First-principles data

* orthorhombic Mg₃CoO₄ in Cmmm, No. 65: r²SCAN+U ΔE_hull 2 meV/atom, volumetric mass density 4.33 g/cc
* monoclinic LaAcO₂(O₂) in Cm, No. 8: r²SCAN ΔE_hull 8 meV/atom, cohesive energy 6.24 eV per atom, volumetric mass density 7.27 g/cc, SOC-corrected formation energy -3.104 eV per atom